First-principles data

We ran r²SCAN on Mg14NbZn in P-6m2 and found that its energy above the ground-state hull is 89 meV/atom, its E_coh is 1.93 eV/atom, its total density of states (TDOS) at EF is 0.42 per eV per atom, its bare electronic specific heat coefficient γ is 16.0 mJ/(mol K²) and its ρ is 2.43 g/cm^3.